{"compound": "interface of β-Al0.5In0.5GaO3 with β-Al0.25In0.5Ga1.25O3, pseudomorphic on β-Al0.5In0.5GaO3(001)", "method": "a dielectric-dependent hybrid + SOC", "conduction-band edge of the second layer above that of the first layer [eV]": -0.130, "calculated band gap of the first layer [eV]": 4.664, "calculated band gap of the second layer [eV]": 4.588}
{"compound": "interface of In0.6875Al0.3125As0.0625Sb0.9375 with In0.5625Al0.4375Sb, pseudomorphic on InSb(001)", "method": "HSE06 + SOC", "conduction-band edge of the second layer above that of the first layer [eV]": 0.228, "valence-band edge of the first layer above that of the second layer [eV]": 0.029, "calculated band gap of the first layer [eV]": 0.347, "calculated band gap of the second layer [eV]": 0.604}
{"compound": "interface of In0.5625Ga0.4375As with In0.75Al0.25As, pseudomorphic on InAs(001)", "method": "HSE06 + SOC", "conduction-band edge of the second layer above that of the first layer [eV]": 0.247, "valence-band edge of the first layer above that of the second layer [eV]": 0.219, "calculated band gap of the first layer [eV]": 0.208, "calculated band gap of the second layer [eV]": 0.674}
{"compound": "interface of Si0.15625Ge0.84375 with Si0.8125Ge0.0625Sn0.125, pseudomorphic on Si0.15625Ge0.84375(001)", "method": "HSE06 + SOC", "conduction-band edge of the second layer above that of the first layer [eV]": -0.430, "valence-band edge of the first layer above that of the second layer [eV]": 0.260, "calculated band gap of the first layer [eV]": 0.903}
{"compound": "AlSb/InAs0.625Sb0.375 on InAs0.625Sb0.375(001)", "method": "HSE06 + SOC", "remark": "a layer has next to no gap", "conduction-band edge of the second layer above that of the first layer [eV]": -1.26, "valence-band edge of the first layer above that of the second layer [eV]": -0.116, "calculated band gap of the first layer [eV]": 1.39, "calculated band gap of the second layer [eV]": 0.00490}
{"compound": "interface of CdS0.5625Te0.4375 with Al0.375Ga0.625Sb, pseudomorphic on GaSb(110)", "method": "HSE06 + SOC", "remark": "this method failed a lab check: barrier for electrons", "conduction-band edge of the second layer above that of the first layer [eV]": 0.814}
{"compound": "interface of In0.5Al0.5As with Al0.4375Ga0.5625As0.0625Sb0.9375, pseudomorphic on AlAs0.1875Sb0.8125(001)", "method": "HSE06 + SOC", "conduction-band edge of the second layer above that of the first layer [eV]": 0.643, "valence-band edge of the first layer above that of the second layer [eV]": -0.561, "calculated band gap of the first layer [eV]": 1.060, "calculated band gap of the second layer [eV]": 1.142}
{"compound": "interface of AlAs0.3125Sb0.6875 with In0.125Ga0.875As0.625Sb0.375, pseudomorphic on InP(001)", "method": "HSE06 + SOC", "conduction-band edge of the second layer above that of the first layer [eV]": -0.536, "valence-band edge of the first layer above that of the second layer [eV]": -0.192, "calculated band gap of the first layer [eV]": 1.324, "calculated band gap of the second layer [eV]": 0.596}
{"compound": "interface of CdTe with Cd0.625Mg0.375Te, pseudomorphic on CdTe(001)", "method": "HSE06 + SOC", "conduction-band edge of the second layer above that of the first layer [eV]": 0.337, "valence-band edge of the first layer above that of the second layer [eV]": 0.227, "calculated band gap of the first layer [eV]": 1.27, "calculated band gap of the second layer [eV]": 1.83}
{"compound": "interface of In0.5625Ga0.4375As0.125P0.875 with Al0.75Ga0.25As0.6875P0.3125, pseudomorphic on GaAs(110)", "method": "HSE06 + SOC", "conduction-band edge of the second layer above that of the first layer [eV]": 0.082, "valence-band edge of the first layer above that of the second layer [eV]": 0.194, "calculated band gap of the first layer [eV]": 1.696, "calculated band gap of the second layer [eV]": 1.971}
{"compound": "Ge/Si0.84375Ge0.15625 on Si(001)", "method": "HSE06 + SOC", "conduction-band edge of the second layer above that of the first layer [eV]": -0.349, "valence-band edge of the first layer above that of the second layer [eV]": 0.895, "calculated band gap of the first layer [eV]": 0.455, "calculated band gap of the second layer [eV]": 1.00}
{"compound": "interface of Al0.625Ga0.375As0.0625Sb0.9375 with GaSb, pseudomorphic on GaSb(001)", "method": "HSE06 + SOC", "conduction-band edge of the second layer above that of the first layer [eV]": -0.424, "valence-band edge of the first layer above that of the second layer [eV]": -0.317, "calculated band gap of the first layer [eV]": 1.330, "calculated band gap of the second layer [eV]": 0.589}
{"compound": "β-Al0.5In0.5GaO3/β-Al0.25Ga1.75O3 on β-Al0.25Ga1.75O3(010)", "method": "a dielectric-dependent hybrid + SOC", "conduction-band edge of the second layer above that of the first layer [eV]": 0.392, "calculated band gap of the first layer [eV]": 4.691, "calculated band gap of the second layer [eV]": 5.310}
{"compound": "interface of GaAs with Al0.25Ga0.75As0.4375P0.5625, pseudomorphic on GaAs(001)", "method": "HSE06 + SOC", "conduction-band edge of the second layer above that of the first layer [eV]": 0.191, "valence-band edge of the first layer above that of the second layer [eV]": 0.307, "calculated band gap of the first layer [eV]": 1.30, "calculated band gap of the second layer [eV]": 1.80}
{"compound": "interface of GaP with GaAs0.875P0.125, pseudomorphic on GaP(001)", "method": "HSE06 + SOC", "conduction-band edge of the second layer above that of the first layer [eV]": -0.00594, "valence-band edge of the first layer above that of the second layer [eV]": -0.649, "calculated band gap of the first layer [eV]": 2.22, "calculated band gap of the second layer [eV]": 1.56}
{"compound": "interface of K0.5Na0.5NbO3 with KTaO3, pseudomorphic on KTaO3(001)", "method": "a dielectric-dependent hybrid + SOC", "remark": "this method failed a lab check: barrier for electrons", "conduction-band edge of the second layer above that of the first layer [eV]": 0.577}
{"compound": "interface of In0.0625Ga0.9375As with AlP, pseudomorphic on GaAs0.1875P0.8125(110)", "method": "HSE06 + SOC", "conduction-band edge of the second layer above that of the first layer [eV]": -0.301, "valence-band edge of the first layer above that of the second layer [eV]": 1.37, "calculated band gap of the first layer [eV]": 1.17, "calculated band gap of the second layer [eV]": 2.24}
{"compound": "interface of CaHf0.25Ti0.75O3 with CaZr0.75Sn0.25O3, pseudomorphic on SrTiO3(001)", "method": "a dielectric-dependent hybrid + SOC", "remark": "this method failed a lab check: barrier for electrons", "conduction-band edge of the second layer above that of the first layer [eV]": 2.093}
{"compound": "interface of Zn0.875Mg0.125S0.4375Se0.1875Te0.375 with Zn0.9375Mg0.0625S0.5625Te0.4375, pseudomorphic on ZnSe(001)", "method": "HSE06 + SOC", "conduction-band edge of the second layer above that of the first layer [eV]": 0.077, "valence-band edge of the first layer above that of the second layer [eV]": -0.043, "calculated band gap of the first layer [eV]": 2.112, "calculated band gap of the second layer [eV]": 2.146}
{"compound": "MgS0.8125Se0.1875/Hg0.125Zn0.875S0.125Se0.875 on GaAs(001)", "method": "HSE06 + SOC", "conduction-band edge of the second layer above that of the first layer [eV]": -0.789, "valence-band edge of the first layer above that of the second layer [eV]": -1.390, "calculated band gap of the first layer [eV]": 4.106, "calculated band gap of the second layer [eV]": 1.927}
{"compound": "Al0.375Ga0.625Sb/ZnTe on Al0.375Ga0.625Sb(110)", "method": "HSE06 + SOC", "remark": "this method failed a lab check: barrier for electrons", "conduction-band edge of the second layer above that of the first layer [eV]": 0.220}
{"compound": "In0.5Ga0.5P/In0.0625Al0.625Ga0.3125As on GaAs(001)", "method": "HSE06 + SOC", "conduction-band edge of the second layer above that of the first layer [eV]": 0.143, "valence-band edge of the first layer above that of the second layer [eV]": -0.181, "calculated band gap of the first layer [eV]": 1.94, "calculated band gap of the second layer [eV]": 1.90}
{"compound": "interface of ZnSe0.6875Te0.3125 with Zn0.4375Mg0.5625S0.1875Se0.8125, pseudomorphic on GaAs(001)", "method": "HSE06 + SOC", "conduction-band edge of the second layer above that of the first layer [eV]": 0.101, "valence-band edge of the first layer above that of the second layer [eV]": 1.110, "calculated band gap of the first layer [eV]": 1.835, "calculated band gap of the second layer [eV]": 3.046}
{"compound": "In0.6875Al0.3125As/In0.5625Al0.4375As on InP(001)", "method": "HSE06 + SOC", "conduction-band edge of the second layer above that of the first layer [eV]": 0.179, "valence-band edge of the first layer above that of the second layer [eV]": 0.111, "calculated band gap of the first layer [eV]": 1.003, "calculated band gap of the second layer [eV]": 1.293}